Simulation summary

[DFT-r2SCAN] FeCoB (Ima2): average distance d_avg from Co to the 15 nearest atoms = 2.475 Å